Crystal & Space group & System & Functional & Remark & Surface energy σ [J/m2] \\
\hline
Ti$_3$La$_2$CaSr$_2$O$_{12}$ & No. 1 & (1$\bar{1}$2) surface & r2SCAN meta-GGA & - & 1.07 \\
Sn$_2$Fe$_4$NbTi & No. 123 & (111) surface & r2SCAN meta-GGA & - & 1.92 \\
MnP-type molybdenum monoarsenide & No. 62 & (101) surface & r2SCAN meta-GGA & - & 1.13 \\
CuZr$_4$P & No. 124 & (101) surface, 2 Zr termination above CuP & r2SCAN meta-GGA & - & 1.78 \\
lanthanum heptatantalate & No. 188 & (10$\bar{1}$0) surface & r2SCAN meta-GGA & - & 1.19 \\
Fe$_{13}$Ge$_2$ & No. 2 & (023) surface & DFT (PBEsol) & - & 2.50 \\
AgPt$_4$ & No. 87 & (101) surface & r2SCAN meta-GGA & - & 1.88 \\
double perovskite OsFeCa$_2$O$_6$ & - & (011) surface & r²SCAN+U & may be polar & 1.39 \\